DFT results

| Formula | Symmetry | Case | Theory | Remark | Result |
|---|---|---|---|---|---|
| ordered Y$_{3}$Mg$_{0.5}$Zn$_{0.5}$ | I4/mmm | - | DFT-r2SCAN | - | shear modulus 28.8 GPa; Young modulus 70.8 GPa; Poisson's ratio (μ) 0.23; density ρ 4.42 g cm⁻³; B 43.5 GPa; universal elastic anisotropy index 0.99 |
| ordered Mg$_{0.5}$Zn$_{0.5}$Te | P-4m2 | - | r2SCAN+rVV10 and r2SCAN | signs depend on the cell's orientation | d$_{15}$ -2.8 pC/N; d$_{31}$ -0.7 pC/N |
| MoYN$_{3}$ | C2/c | - | r2SCAN shifted to the HSE06 gap | - | n(589 nm) at 26° from the a axis 2.81; refractive index at 589 nm for light polarized along b 2.86; n at 589 nm along the indicatrix axis 46° from the crystallographic c axis 2.99 |
| Sc2InSbO6 | R3 | - | SevenNet-0 (machine-learned potential) | - | lowest ω$_{opt}$(Γ) (< 0 if imaginary) 84.69 cm⁻¹ |
| MgZnGeO4 | P4122 | - | DFT-r2SCAN | - | average self-force constant of Mg 192 N/m; average self-force constant of Zn 156 N/m; average self-force constant of Ge 522 N/m; average self-force constant of O 239 N/m |
| Si2CGe | Fmm2 | - | SCAN+rVV10 | - | average volume per atom 16.2 Å³ per atom |
| Au$_{2}$Ca$_{4}$Ge | R-3m | (10-11) slab, 4.3 Å thick layer | DFT-HSE06 | - | vacuum work function 2.50 eV |
| La$_{6}$CS$_{5}$ | C2/m | - | DFT-r2SCAN | - | average QTAIM atomic volume of La 22.5 Å3; average QTAIM atomic volume of C 22.2 Å3; average QTAIM atomic volume of S 28.5 Å3 |
| Al$_{2}$Ga$_{4}$Sc$_{3}$ | C2/m | - | DFT-r2SCAN | - | Sc 3d partial density of states at the Fermi level per eV per Sc atom 0.64; Ga 4s partial density of states at the Fermi level per eV per Ga atom 0.031; Ga 4p partial density of states at the Fermi level per eV per Ga atom 0.17; Al 3p partial density of states at the Fermi level per eV per Al atom 0.13 |
| HgYNa$_{2}$F$_{8}$ | P-1 | - | DFT-r2SCAN | - | spacing between the uppermost valence band and the next one of like spin 0.14 eV |
| Al$_{9}$Rh$_{3}$Ca$_{2}$ | Cmcm | - | DFT-r2SCAN | - | resistivity–mean free path product along the worst axis 35.1 ×10⁻¹⁶ Ω m² |
| La12SnSi5 | Immm | 119Sn Mössbauer spectrum | DFT-r2SCAN | - | Sn Mössbauer shift δ (w.r.t. CaSnO$_{3}$ or SnO$_{2}$) 1.80 mm/s |